Computed values

C$_{10}$H$_{18}$Cl$_2$O$_2$ (P2$_1$) | r²SCAN+rVV10 | hole mass (along b) 4.6 m_e | hole mass (at 2° from a) 8.1 m_e
CrGaMg$_2$N$_4$ (Pmn2$_1$) | DFT-r2SCAN | hole mass (along c) 2.1 m_e | hole mass (along b) 8.1 m_e | hole mass (along a) 8.7 m_e
Pa$_2$O$_5$ (C2/c) | DFT-r2SCAN | hole mass (normal to the bc plane) 0.40 m_e | hole mass (along b) 1.6 m_e | hole mass (along c) 2.1 m_e
ZnCdRb$_2$Cl$_6$ (R-3) | r²SCAN+rVV10 | hole mass (in the ab plane) 1.1 m_e | hole mass (along c) 0.84 m_e
PtCaCl$_6$ (C2/c) | r²SCAN+rVV10 | hole mass (at 21° from the normal to the bc plane) 3.4 m_e | hole mass (along b) 7.5 m_e | hole mass (at 21° from c) 9.5 m_e
SnCaSr$_2$S$_4$ (P2/m) | r²SCAN+rVV10 | hole mass (at 10° from the normal to the ab plane) 0.44 m_e | hole mass (along b) 0.76 m_e | hole mass (at 10° from a) 1.5 m_e
SnUIn$_2$O$_8$ (Cmmm) | DFT-r2SCAN | hole mass (along a) 1.8 m_e | hole mass (along c) 2.0 m_e | hole mass (along b) 9.1 m_e
BiCa$_2$H (P4/nmm) | DFT-r2SCAN | hole mass (in the ab plane) 0.87 m_e | hole mass (along c) 0.18 m_e